First-principles data

Q: What does r2SCAN give for SrBiF5 in C2/c?
A: The Bi 6s electron count per atom (filled states) is 1.9, the Bi 6s-band center vs. VBM (occupied states) is -7.12 eV, the Bi 6p electron count per atom (filled states) is 0.9, the Bi 6p-band center vs. VBM (occupied states) is -4.24 eV, the F 2p electron count per atom (filled states) is 5.7 and the F 2p-band center vs. VBM (occupied states) is -2.77 eV.

Q: What does r2SCAN give for CsCl-type MgPd in Pm-3m, cubic?
A: The Pd 4d electron count per atom (filled states) is 9.7 and the occupied Pd 4d band centre relative to E_F is -3.26 eV.

Task: estimate the r2SCAN result for Fe6NiPd5 in Immm, orthorhombic.
Answer: Fe 3d electron count per atom (filled states) 6.6, occupied Fe 3d band centre relative to E_F -3.14 eV, Ni 3d electron count per atom (filled states) 8.8, occupied Ni 3d band centre relative to E_F -2.18 eV, Pd 4d electron count per atom (filled states) 9.3 and occupied Pd 4d band centre relative to E_F -3.59 eV

Q: What does r2SCAN give for CsFeHfS3 in P-1?
A: The Cs 5p electron count per atom (filled states) is 6.0, the Cs 5p-band center vs. VBM (occupied states) is -9.57 eV, the Fe 3d electron count per atom (filled states) is 6.6, the Fe 3d-band center vs. VBM (occupied states) is -2.61 eV, the Hf 5d electron count per atom (filled states) is 2.7 and the S 3p electron count per atom (filled states) is 4.8.